In3AsSe3 (Cm, monoclinic) | r2SCAN+rVV10 | me* along b 0.085 m_0 | out-of-plane (⊥ ab) electron effective mass m* 0.11 m_0 | electron effective mass along the a axis 0.15 m_0
YCo3Si2 (P6/mmm, hexagonal) | r2SCAN | formation enthalpy -0.59 eV/atom
melt-quenched amorphous Zr0.54Hf0.27Al0.19O1.91 | r2SCAN+rVV10 (remark: a learned potential made the glass; this method failed its lab check; its conductivities tend to be low) | Allen-Feldman thermal conductivity at 100 K 0.438 W/(m K) | Allen-Feldman thermal conductivity at 150 K 0.631 W/(m K) | Allen-Feldman thermal conductivity at 200 K 0.775 W/(m K) | Allen-Feldman thermal conductivity at 250 K 0.880 W/(m K) | Allen-Feldman thermal conductivity at 400 K 1.05 W/(m K) | Allen-Feldman thermal conductivity at 500 K 1.10 W/(m K)
Zn2SiO4 phase III, europium on the zinc site (Eu_{Zn}) | r2SCAN with HSE06 band edges | ZPL position for hole capture by a center of charge 0 2.89 eV | relaxation energy E_rel (hole capture, initial charge 0) 0.65 eV | ⟨ħω⟩ (h⁺ capture, initial q = 0) 65 meV | Huang–Rhys factor S (lower bound, hole capture, q = 0) 9.9 | classical hole capture barrier (q = 0) 1.93 eV | vertical emission energy for radiative hole capture by the 0 state 2.24 eV
CsPbPdCl6 (C2, monoclinic) | r2SCAN+rVV10 | me* (20° from [10−1]) 12 m_0 | me* along b 13 m_0 | me* (17° from [101]) 18 m_0
WSi2O6 (C2/c), (100) surface, ending in O over W, from the bulk band edges | HSE06 | E_vac − E_CBM 3.69 eV
Hf2Ru3Sb2 (R3m, rhombohedral), p-type conduction | r2SCAN+SOC (remark: The undoped crystal's own electrons and holes change the coefficient by 10 μV/K or more up to 10¹⁸ per cm³ at 600 K and up to 10¹⁹ at 900 K, and the second set's often at heavier doping and lower temperature too. Those values hang on the gap, and on giving electrons and holes the same relaxation time. HSE06 gives these bands a gap of 1.05 eV) | peak relaxation-time-normalized power factor at room temperature 7.8 ×10¹⁰ W/(m K² s) | peak relaxation-time-normalized power factor at 600 K 24 ×10¹⁰ W/(m K² s) | peak relaxation-time-normalized power factor at 900 K 43 ×10¹⁰ W/(m K² s)
Ba2PuTaO6 (Fm-3m, cubic) | r2SCAN | electron effective mass mn* (density of states) 1.4 m_0 | 300 K effective density of conduction-band states NC 4e+19 cm^-3 | energy difference from the first conduction band to the next with the same spin 0.00 eV | energy separation to the opposite-spin conduction band minimum 0.34 eV | effective hole mass for density of states calculations 40 m_0 | valence-band effective DOS at room temperature 6.3e+21 cm^-3